r2SCAN meta-GGA gives LiNbOsSi (F-43m) a volume of 13.8 Å³/atom. SG4 gives VGaO2 (R-3m) a volume of 10.7 Å³/atom.